{"compound": "La5Ge3(10-10) surface", "space_group": "P63/mcm, hexagonal", "system": "top layer Ge, then La", "method": "r2SCAN", "work function [eV]": 3.61}
{"compound": "Sc3TeSe(001) surface", "space_group": "P21/m, monoclinic", "method": "r2SCAN", "work function [eV]": 3.53}